DFT results

| compound | symmetry | system | method | remark | result |
|---|---|---|---|---|---|
| Ni5Pr | P6/mmm, no. 191 | (10-10) facet, Ni termination above 2 Ni and, on the other side, PrNi termination above Ni | r2SCAN meta-GGA | - | surface energy averaged over both terminations 1.90 J/m2; mean tensile surface stress averaged over in-plane directions 1.8 N/m |
| RhBiTe | P21/c, no. 14 | - | r2SCAN meta-GGA | - | reflectivity (450 nm) 55 %; reflectivity (550 nm) 53 %; reflectivity (633 nm) 54 %; reflectivity (650 nm) 54 % |
| Sn3NiCu2S8 | R-3m, no. 166 | - | r2SCAN meta-GGA | - | unsigned on-site spin magnetic moment (Ni, w/ SOC) 1.41 μ_B |
| Mn3V2Ti | P4/mmm, no. 123 | - | r2SCAN meta-GGA | - | DOS(EF) 0.52 per eV per atom |
| orthorhombic BeSiN2 | Pna21, no. 33 | nitrogen 1s core state, reference: TiN, in space group 225 | r2SCAN meta-GGA | - | VBM-referenced binding energy (BE) 395.26 eV; XPS binding energy shift -1.91 eV; core-level shift in the initial-state approximation -3.73 eV; final-state relaxation component of ΔBE 1.82 eV |
| Pd3Re | C2/m, no. 12 | - | r²SCAN+rVV10 | - | modulus of rigidity (G) 97 GPa; E 255 GPa |
| InCuHf2 | P4/mmm, no. 123 | - | PET-OMat-S (machine-learned potential) | - | E_f -0.13 eV/atom |
| C22H18CdN8O8 | P-1, no. 2 | - | r²SCAN+rVV10 | - | VB1–VB2 splitting 0.00 eV |
| InSr2N | Cmcm, no. 63 | - | r²SCAN+rVV10 | - | bare conduction-electron plasma energy Ep 2.53 eV; lowest unscreened intraband plasma energy over electric-field directions 0.80 eV; lowest bulk plasmon energy 7.48 eV; fraction of incident sunlight absorbed by an opaque specimen 55 %; luminous transmittance of a 10 nm thick film 41 %; spectral width of the indefinite-permittivity range 0.98 eV |
| PtLa2Ge | P21/m, no. 11 | - | r2SCAN meta-GGA | - | elastic constant C11 96.5 GPa; elastic constant C12 49.2 GPa; elastic constant C13 54.4 GPa; elastic constant C22 111 GPa; elastic constant C23 68.3 GPa; elastic constant C33 111 GPa |
| SnP2O6 | Cc, no. 9 | - | r2SCAN meta-GGA | - | effective electron mass at 21° to the ab-plane normal 0.90 m0; electron effective mass along [10−1] 1.9 m0; electron effective mass me* along the b direction 2.6 m0 |
| MnCuRbTe2 | I-4m2, no. 119 | - | PBEsol+SOC | - | largest single-site spin moment (m_max) 4.149 μ_B; largest absolute orbital contribution to an atom's magnetic moment 0.031 μ_B |
| calcium ferrite-type Al2MgO4 | - | substitutional Be on the Al site (Be(Al)), site 4c at 0.09 0.25 0.9, in the growth that favours it most | r²SCAN with HSE06 band edges | further charges may be stable | formation energy at the VBM for charge state 0 3.20 eV; formation energy at the VBM for charge state -1 5.05 eV |
| CuC8H16S4Br | I4, no. 79 | - | r²SCAN+rVV10 | - | E_f -0.14 eV/atom |
| Ti3Sr2O8 | C2/m, no. 12 | - | r2SCAN meta-GGA | - | convex hull distance ΔE_hull 46 meV/atom; cohesive energy Ec 6.48 eV/atom; theoretical density 4.29 g/cm³ |
| stannite-type SnFeCu2Se4 | - | - | r2SCAN meta-GGA | without scattering by spins | κL along a at 300 K (BTE, r2SCAN) 6.66 W m⁻¹ K⁻¹; phonon thermal conductivity along b at 300 K from r²SCAN Boltzmann transport calculations 6.66 W m⁻¹ K⁻¹; c-axis lattice thermal conductivity at 300 K from the Boltzmann transport equation with r2SCAN 6.22 W m⁻¹ K⁻¹; average lattice thermal conductivity κL at 300 K without isotope scattering (Boltzmann transport equation, r2SCAN) 6.58 W m⁻¹ K⁻¹; max. principal κL (300 K, BTE, r2SCAN) 6.66 W m⁻¹ K⁻¹ |
| ordered Sc2Te2.5Se0.5 | C2/m, no. 12 | - | r²SCAN+rVV10 | - | first moment of the normalized scandium partial phonon density of states 178 1/cm; first moment of the normalized tellurium partial phonon density of states 101 1/cm; first moment of the normalized selenium partial phonon density of states 129 1/cm |
| Co3As | Pm-3n | - | r2SCAN meta-GGA | - | min. optical phonon freq. at Γ (imag. as negative) 48.36 1/cm |
| RbTlO2 | R-3m | holes | r²SCAN + SOC | The undoped crystal's own electrons and holes change the coefficient by 10 μV/K or more up to 10¹⁸ per cm³ at 900 K, and the second set's often at heavier doping and lower temperature too. Those values hang on the gap, and on giving electrons and holes the same relaxation time. r2SCAN usually makes a gap too narrow. HSE06 gives these bands a gap of 2.02 eV | thermoelectric power at 600 K and a carrier density of 1e+18 cm⁻³ 866 μV K⁻¹; thermoelectric power at 600 K and a carrier density of 1e+19 cm⁻³ 668 μV K⁻¹; thermoelectric power at 600 K and a carrier density of 1e+20 cm⁻³ 470 μV K⁻¹; thermoelectric power at 600 K and a carrier density of 1e+21 cm⁻³ 276 μV K⁻¹ |
| CeCmBr6 | Amm2, no. 38 | - | r²SCAN+rVV10 | - | theoretical electronic band gap 1.02 eV |
| PdPt2Si | Cmcm, no. 63 | - | r2SCAN meta-GGA | - | resistivity–mean free path product along the worst axis 13.1 ×10⁻¹⁶ Ω m² |
| PtMgLa2O6 | P21/c, no. 14 | - | r2SCAN meta-GGA | - | density-of-states mass of conduction electrons 3.7 m0; Nc at 300 K 1.8e+20 per cm³; CB1–CB2 separation 0.00 eV; mh 2.5 m0; DOS effective mass m*_DOS (holes) 4.1 m0; effective density of states for holes at T = 300 K 2.1e+20 per cm³ |
| Cu9Mg2Ca | R-3m, no. 166 | - | r2SCAN meta-GGA | - | resistivity–mean free path product along the worst axis 15.7 ×10⁻¹⁶ Ω m² |
| V4WCr5 | P4/mmm | - | r2SCAN meta-GGA | - | tungsten electric field gradient (Vzz) 1.26 ×10²¹ V/m²; tungsten electric field gradient (EFG) asymmetry parameter 0.00 |
| Ti9Se2(010) on a SrMg2Bi2(0001) substrate | - | - | r²SCAN+rVV10 | - | shortest nearest-neighbor distance across the interface 2.70 angstrom; dipole potential step across the interface 0.78 eV |
| amorphous Zr65Ni35 (at.%) | - | - | r2SCAN meta-GGA | a learned potential made the glass | harmonic specific heat at 100 K 0.221 J g⁻¹ K⁻¹; harmonic specific heat at 150 K 0.265 J g⁻¹ K⁻¹; harmonic specific heat at 200 K 0.284 J g⁻¹ K⁻¹; harmonic specific heat at 250 K 0.294 J g⁻¹ K⁻¹; harmonic specific heat at 300 K 0.299 J g⁻¹ K⁻¹; harmonic specific heat at 400 K 0.305 J g⁻¹ K⁻¹ |
| La6As5F | C2/m, no. 12 | - | r²SCAN+rVV10 | - | elastic constant C44 49.1 GPa; elastic constant C55 51.5 GPa; elastic constant C66 37.0 GPa; elastic constant C15 -17.0 GPa; elastic constant C25 15.6 GPa; elastic constant C35 0.5 GPa |
| AlGaAg2S4 | I-4, no. 82 | - | r²SCANh | - | theoretical electronic band gap 2.73 eV |
| SnY6Sb5 | C2/m, no. 12 | - | r²SCAN+rVV10 | - | mean Bader charge on yttrium atoms 1.71 e; mean Bader charge on tin atoms -1.74 e; mean Bader charge on antimony atoms -1.70 e |
| RbAsF6 | R-3, no. 148 | - | r²SCAN+rVV10 | - | average volume per atom 14.3 A^3/atom |
| beta-Hg3K2Ge2S8 | - | at 300 K | r²SCAN+rVV10 | - | phonon frequency at which cumulative κ_lat reaches 50% of the total 22 1/cm; phonon frequency at which cumulative κ_lat reaches 90% of the total 91 1/cm |
| SnMg8 | Cmcm, no. 63 | (001) facet | r2SCAN meta-GGA | - | E_vac − EF 3.75 eV |